Simulation summary

YIn2AlN4 [P4/mmm] by SevenNet-l3i5 (machine-learned potential) → unit cell volume (8 atoms) 101.8 Å³
Ni3InP5 [P212121] by r2SCAN+rVV10 → unit cell volume (Z = 4) 518.8 Å³